hexagonal BaMg6Sn4 intermetallic in P-6m2, hexagonal | r2SCAN meta-GGA | ρλ along the worst axis 118 ×10⁻¹⁶ Ω m²
monoclinic CsRbI2O6 in Pm, monoclinic | r2SCAN meta-GGA | 5p orbital population per Cs atom (occupied states) 6.0 | centre of gravity of the occupied Cs 5p states with respect to the top of the valence band -6.25 eV | 4p orbital population per Rb atom (occupied states) 6.0 | centre of gravity of the occupied Rb 4p states with respect to the top of the valence band -9.01 eV | 5p orbital population per I atom (occupied states) 2.3 | centre of gravity of the occupied I 5p states with respect to the top of the valence band -4.97 eV
monoclinic C10H12IN3O6S in P21/m, monoclinic | r²SCAN+rVV10 | shortest H–O bond length 0.98 angstrom | shortest H–N bond length 1.01 angstrom | shortest C–H bond length 1.08 angstrom | shortest C–O bond length 1.27 angstrom | shortest C–N bond length 1.32 angstrom | smallest carbon–carbon separation d_min 1.37 angstrom
antimonene monolayer on a VSe2 electrode | r²SCAN+rVV10 with HSE06 band edges (remark: this method failed a lab check: a barrier's change between two contacts, against spectra) | Ec − EF at the interface 1.30 eV | EF − Ev at the interface 0.167 eV
orthorhombic Ba28In11 intermetallic in Imm2, orthorhombic | r2SCAN meta-GGA | DOS at EF 0.51 per eV per atom
SbOF3 in Cmcm | r²SCAN+rVV10 | shortest Sb–F bond length 1.86 angstrom | shortest Sb–O bond length 1.87 angstrom
cubic CuNbF6 (copper niobium fluoride) in Fm-3m, cubic, hole transport | r²SCAN with spin–orbit coupling (remark: The undoped crystal's own electrons and holes change the coefficient by 10 μV/K or more up to 10¹⁹ per cm³ at 600 K and up to 10²⁰ at 900 K, and the second set's often at heavier doping and lower temperature too. Those values hang on the gap, and on giving electrons and holes the same relaxation time. r2SCAN usually makes a gap too narrow. HSE06 gives these bands a gap of 1.89 eV) | Seebeck coefficient (1e+18 cm⁻³ doping, 300 K) 845 μV K⁻¹ | Seebeck coefficient (1e+19 cm⁻³ doping, 300 K) 647 μV K⁻¹ | Seebeck coefficient (1e+20 cm⁻³ doping, 300 K) 448 μV K⁻¹ | Seebeck coefficient (1e+21 cm⁻³ doping, 300 K) 249 μV K⁻¹
rock-salt PbSe in Fm-3m, -1% biaxial strain in the (110) plane | r²SCAN+rVV10 | lowest zone-center optical phonon frequency (negative if imaginary) 41.99 cm-1
orthorhombic SnSeS in Pmn21, orthorhombic | r²SCAN+rVV10 shifted to the HSE06 gap | calculated onset energy in excess of the band gap Eg 0.65 eV | absorption threshold for vertical transitions at α = 10 μm⁻¹ 2.57 eV | direct-transition absorption coefficient α(589 nm) 1.6 per μm | theoretical maximum power conversion efficiency of a 0.5 μm thick solar cell from direct absorption 16.5 %
rhombohedral Rb2Zn3ScF12 (rubidium zinc scandium fluoride) in R-3m, rhombohedral | r2SCAN meta-GGA | Bader volume averaged over Rb sites 30.5 Å³ | Bader volume averaged over Zn sites 7.8 Å³ | Bader volume averaged over Sc sites 8.1 Å³ | Bader volume averaged over F sites 15.4 Å³
monoclinic CuPuBr6 (copper plutonium bromide) in C2/m, monoclinic | r²SCAN+rVV10 | calculated VBM–CBM gap 0.68 eV
Cs2PdCl4 in P4/mmm | r²SCAN+rVV10 | elastic constant C11 21.1 GPa | elastic constant C12 4.3 GPa | elastic constant C13 11.7 GPa | elastic constant C33 22.9 GPa | elastic constant C44 10.2 GPa | elastic constant C66 6.6 GPa
orthorhombic Sr3GeS4 in Pmm2, orthorhombic | r²SCAN+rVV10 | ΔE(VB1–VB2) 1.15 eV
scheelite-type OsKO4 | r²SCAN shifted to the HSE06 gap | calculated onset energy in excess of the band gap Eg 0.16 eV | absorption threshold for vertical transitions at α = 10 μm⁻¹ 2.50 eV | direct-transition absorption coefficient α(589 nm) 0.054 per μm | theoretical maximum power conversion efficiency of a 0.5 μm thick solar cell from direct absorption 8.9 %
monoclinic Pb2ZrTiO6 (lead zirconium titanium oxide) in Cm, monoclinic | r2SCAN meta-GGA | electron effective mass 1.70 mₑ
orthorhombic SrNiC2 (strontium nickel carbide) in Amm2, orthorhombic, hole transport | HSE06 with spin–orbit coupling | maximum power factor divided by relaxation time at 300 K 7.2 ×10¹⁰ W/(m K² s) | maximum power factor divided by relaxation time at 600 K 24 ×10¹⁰ W/(m K² s) | maximum power factor divided by relaxation time at 900 K 43 ×10¹⁰ W/(m K² s)